Simulation summary

| compound | space group | functional | remark | result |
|---|---|---|---|---|
| ErPdAs2 | P4/nmm | PET-OMat-S (machine-learned potential) | not the ground state | elastic stiffness c44 50.61 GPa; Poisson's ratio ν_H in the Hill approximation 0.307; polycrystalline longitudinal sound velocity 4.016 km/s; polycrystalline shear wave velocity 2.120 km/s; Debye temperature from elastic wave velocities 262.6 K |
| Bi1 Hf2 Sb1 Ti2 | No. 107 | PET-MAD-S 1.6 (machine-learned potential) | - | elastic stiffness c44 27.43 GPa; Poisson's ratio ν_H in the Hill approximation 0.363; polycrystalline longitudinal sound velocity 3.814 km/s; polycrystalline shear wave velocity 1.769 km/s; Debye temperature from elastic wave velocities 216.3 K |
| Cd1 O6 Sc2 Sn1 | No. 146 | SevenNet-l3i5 (machine-learned potential) | - | elastic stiffness c44 55.74 GPa; Poisson's ratio ν_H in the Hill approximation 0.330; polycrystalline longitudinal sound velocity 6.540 km/s; polycrystalline shear wave velocity 3.294 km/s; Debye temperature from elastic wave velocities 471.1 K |
| Ga2Al4AsBi5 | P3m1 | r2SCAN | - | elastic stiffness c44 23.98 GPa; Poisson's ratio ν_H in the Hill approximation 0.264; polycrystalline longitudinal sound velocity 3.648 km/s; polycrystalline shear wave velocity 2.066 km/s; Debye temperature from elastic wave velocities 218.9 K |
| Hg4ZnSe2Te3 | R3m | GAM | - | elastic stiffness c44 10.79 GPa; Poisson's ratio ν_H in the Hill approximation 0.333; polycrystalline longitudinal sound velocity 2.601 km/s; polycrystalline shear wave velocity 1.303 km/s; Debye temperature from elastic wave velocities 132.7 K |
| Co2 Fe5 Ni1 Pt2 | No. 99 | SevenNet-l3i5 (machine-learned potential) | - | elastic stiffness c44 78.05 GPa; Poisson's ratio ν_H in the Hill approximation 0.269; polycrystalline longitudinal sound velocity 3.639 km/s; polycrystalline shear wave velocity 2.046 km/s; Debye temperature from elastic wave velocities 293.9 K |
| Mn2C | P63/mmc | PET-OMat-S (machine-learned potential) | - | elastic stiffness c44 189.5 GPa; Poisson's ratio ν_H in the Hill approximation 0.195; polycrystalline longitudinal sound velocity 8.467 km/s; polycrystalline shear wave velocity 5.213 km/s; Debye temperature from elastic wave velocities 826.5 K |
| CsScS2 | R-3m | SevenNet-l3i5 (machine-learned potential) | - | elastic stiffness c44 24.98 GPa; Poisson's ratio ν_H in the Hill approximation 0.263; polycrystalline longitudinal sound velocity 4.631 km/s; polycrystalline shear wave velocity 2.627 km/s; Debye temperature from elastic wave velocities 293.2 K |
| Ag1 Au3 Ti2 | No. 99 | PET-OMat-S (machine-learned potential) | - | elastic stiffness c44 64.58 GPa; Poisson's ratio ν_H in the Hill approximation 0.386 |
| Cd2 Mg1 Se5 Sn2 | No. 160 | PET-OMat-S (machine-learned potential) | - | elastic stiffness c44 27.71 GPa; Poisson's ratio ν_H in the Hill approximation 0.301; polycrystalline longitudinal sound velocity 3.833 km/s; polycrystalline shear wave velocity 2.046 km/s; Debye temperature from elastic wave velocities 233.2 K |
| Ba3SeO6 | R-3 | MACE-MPA-0+D3(BJ) (machine-learned potential) | - | elastic stiffness c44 30.76 GPa; Poisson's ratio ν_H in the Hill approximation 0.390; polycrystalline longitudinal sound velocity 4.542 km/s; polycrystalline shear wave velocity 1.929 km/s; Debye temperature from elastic wave velocities 256.9 K |
| Ba1 Ga1 Pd2 | No. 166 | SevenNet-l3i5 (machine-learned potential) | - | elastic stiffness c44 11.02 GPa; Poisson's ratio ν_H in the Hill approximation 0.372; polycrystalline longitudinal sound velocity 3.347 km/s; polycrystalline shear wave velocity 1.511 km/s; Debye temperature from elastic wave velocities 174.6 K |